According to r²SCAN+rVV10, tetragonal SrGa4 (112)/orthorhombic BaTiO3 (100) (remark: this method failed a lab check: work of separation) has a work of separation per unit area of 1.09 J/m^2.

At the r²SCAN+rVV10 level, cubic Mg3NF3 (100)/cubic CsHgF3 (100) shows a work of separation per unit area of 1.37 J/m^2, a minimum interfacial distance of 1.95 Å and a dipole potential step across the interface of 0.29 eV.

According to r²SCAN+rVV10, cubic LaRh2 (110)/orthorhombic Ru2Si (010) has a work of separation per unit area of 3.72 J/m^2, a minimum interfacial distance of 2.31 Å and a ΔΦ (LaRh2 relative to Ru2Si) of -1.02 eV.

At the r²SCAN+rVV10 level, rutile IrO2 (110)/tetragonal ThOS (001) (remark: this method failed a lab check: work of separation) shows a work of separation per unit area of 1.18 J/m^2.